At the r2SCAN meta-GGA level, a (001)-oriented TiVP surface (Pnma) shows a work function Φ of 4.12 eV.
According to r2SCAN meta-GGA, a (100)-oriented half-Heusler TbNiSb surface (F-43m) (top layer a half layer of Ni, then TbSb) has a work function Φ of 3.36 eV.
At the DFT-LDA level, a (100) film of LuZnSn2 (about 8 Å thick) shows a work function Φ of 4.16 eV.
According to r2SCAN meta-GGA, a (0001)-oriented Ti2VMo2 surface (R-3m) (4.5 Å slab) has a work function Φ of 3.55 eV.
According to r2SCAN meta-GGA, the (10-113) surface of Ba4Sr8Ca (R-3m) (ending in Ba4Sr8Ca over Ba4Sr8Ca) has a work function Φ of 2.49 eV.
According to r2SCAN meta-GGA, a (102)-oriented YNi4Ge2 surface (Pnma) (without spin polarization) has a work function Φ of 3.47 eV.
According to r2SCAN+D3(BJ)-ATM, the (001) surface of Ti2Nb3N5 (C2/m) (4.8 Å film) has a work function Φ of 3.43 eV.
At the r2SCAN meta-GGA level, the (0001) surface of BaCa2Mg9 (R-3m) (ending in Ca over Mg) shows a work function Φ of 3.15 eV.
At the r2SCAN meta-GGA level, a (210)-oriented V3As2 surface (P4/m) (top layer V, then VAs2) shows a work function Φ of 4.08 eV.
At the HSE06 hybrid DFT level, a (110)-oriented WMo2Cr surface (P4mm) (6.5 Å slab) shows a work function Φ of 4.82 eV.
At the r2SCAN meta-GGA level, a (10-1)-oriented Ta2W3Si10 surface (C2/m) shows a work function Φ of 4.36 eV.
According to r2SCAN meta-GGA, a (100)-oriented Ca4InGe4 surface (C2/c) (top layer a half layer of In, then Ca) has a work function Φ of 3.79 eV.
According to r2SCAN meta-GGA, a (001)-oriented YPdPtSi2 surface (P4/nmm) (top layer Y, then Pt) has a work function Φ of 2.86 eV.
According to r2SCAN meta-GGA, a (101)-oriented TiFePt2 surface (I4/mmm) (top layer a half layer of Ti, then Pt) has a work function Φ of 3.74 eV.
According to r2SCAN meta-GGA, a (001)-oriented V3Mo3Al surface (P-1) (11.4 Å slab) has a work function Φ of 4.41 eV.
At the r2SCAN meta-GGA level, a (001)-oriented FeIr3 surface (I4/mmm) (top layer FeIr, then 2 Ir) shows a work function Φ of 5.26 eV.
At the r2SCAN meta-GGA level, a (010)-oriented Co2AlB2 surface (Cmmm) (top layer Co, then B) shows a work function Φ of 4.72 eV.
According to r2SCAN meta-GGA, a (100)-oriented ordered Ba2.5Sr0.5Mg2 surface (P4/mmm) (top layer SrMg4, then 5 Ba) has a work function Φ of 3.09 eV.
At the r2SCAN meta-GGA level, a (0001)-oriented Pt3CuAg2 surface (P-3m1) (top layer Ag, then Pt and Ag) shows a work function Φ of 4.74 eV.
According to r2SCAN+rVV10, the (100) surface of Ho5Al2Bi2 (Cmce) has a work function Φ of 4.25 eV.
At the DFT (PBEsol) level, a (110)-oriented NdNiSiN surface (P4/nmm) (without spin polarization) shows a work function Φ of 3.39 eV.
According to r2SCAN meta-GGA, the (111) surface of CaCr2Al20 (Fd-3m) (ending in 3 Al over CrAl3) has a work function Φ of 4.37 eV.
At the r2SCAN meta-GGA level, a (010)-oriented BaCuSn2 surface (Cmcm) (top layer a half layer of Ba, then Sn) shows a work function Φ of 2.34 eV.
At the r2SCAN meta-GGA level, a (111)-oriented ScAg2Al surface (Fm-3m) (top layer Ag, then Al) shows a work function Φ of 3.85 eV.